Calculated properties

[r2SCAN] Na3NbO4 (C2/m): unit cell volume = 774.4 Å³, number of formula units Z = 8